tetragonal TlNi2Se2 (I4/mmm)
functional: r²SCAN
average volume of thallium atoms by Bader partitioning: 28.0 Å³
average volume of nickel atoms by Bader partitioning: 12.2 Å³
average volume of selenium atoms by Bader partitioning: 24.4 Å³

TiNbMn2 (Fm-3m)
functional: r²SCAN
average volume of titanium atoms by Bader partitioning: 9.7 Å³
average volume of niobium atoms by Bader partitioning: 14.8 Å³
average volume of manganese atoms by Bader partitioning: 15.1 Å³

orthorhombic Y3RuZn2 (Cmmm)
functional: r²SCAN
average volume of yttrium atoms by Bader partitioning: 16.4 Å³
average volume of ruthenium atoms by Bader partitioning: 29.2 Å³
average volume of zinc atoms by Bader partitioning: 25.6 Å³

monoclinic Na2Si2O5 (disodium disilicate) (P21/c)
functional: r²SCAN
average volume of sodium atoms by Bader partitioning: 8.8 Å³
average volume of silicon atoms by Bader partitioning: 2.8 Å³
average volume of oxygen atoms by Bader partitioning: 18.5 Å³

hexagonal K3Co2H9 (P63/mmc)
functional: r²SCAN
average volume of potassium atoms by Bader partitioning: 21.3 Å³
average volume of cobalt atoms by Bader partitioning: 11.8 Å³
average volume of hydrogen atoms by Bader partitioning: 10.2 Å³

tetragonal V2Ru3 (I4/mmm)
functional: r²SCAN
average volume of vanadium atoms by Bader partitioning: 8.8 Å³
average volume of ruthenium atoms by Bader partitioning: 16.7 Å³

EuCdBi2 (I4/mmm)
functional: r²SCAN+rVV10
average volume of europium atoms by Bader partitioning: 21.7 Å³
average volume of cadmium atoms by Bader partitioning: 23.5 Å³
average volume of bismuth atoms by Bader partitioning: 35.7 Å³

tetragonal Fr3PaTe8 (I-42m)
functional: r²SCAN+rVV10
average volume of francium atoms by Bader partitioning: 45.7 Å³
average volume of protactinium atoms by Bader partitioning: 21.5 Å³
average volume of tellurium atoms by Bader partitioning: 47.8 Å³